Calculated properties

We ran r²SCAN on BaGe7P10 (P1) and found that its unit cell volume (Z = 1) is 399.1 Å³.